Calculated properties

formula, symmetry, case, functional, result, measured
TaMoSe4, Cm, "sheet, 1 layer", PBE+D3(BJ), cleavage energy 0.6 J/m², -
BrCs₂F₂H, "P4/mmm, no. 123", -, DFT-r2SCAN, computed band gap 4.6 eV, -
Ag₃Br₁₁Ca₃K₂, "Cm, no. 8", -, r²SCAN+rVV10, formation energy -1.6 eV/atom, -
CHfN₃Ti₃, "R3m, no. 160", -, DFT-PBE, unit cell dimension a 3.084 Å; lattice parameter c 30.05 Å, -
rhombohedral BiAlO3, R3c, -, rev-vdW-DF2, density 8.44 g/cm³; energy relative to competing phases 25 meV per atom, "density 8.201 g/cm³ (perovskite, from unit-cell volume)"
BNO₄, "I-4, no. 82", -, DFT-PBEsol, G_Hill 98.44 GPa; modulus of elasticity (Hill average) 232.6 GPa; elastic stiffness coefficient c11 247.4 GPa; elastic stiffness coefficient c12 -9.08 GPa; elastic stiffness coefficient c13 103.7 GPa, -
Sr2TiVO6, Fm-3m, "double counting: following, kelvin: 600", PBEsol+DMFT at 600 K, "percentage of magnetic-ion-derived states at the poorer edge of the DMFT gap E_g, reported as 0 if E_g is zero or set by a wide band 76 %", -
AlBN₂, "R3m, no. 160", -0.8% biaxial strain in the (0001) plane, DFT-PBEsol, unit cell dimension a 2.824 Å; lattice parameter c 14.06 Å; density 3.376 g/cm³; mean distance to the closest neighbouring atom 1.637 Å; minimum distance from B to its nearest neighbors 1.518 Å; longest center-to-vertex distance in the B coordination polyhedron 1.518 Å, -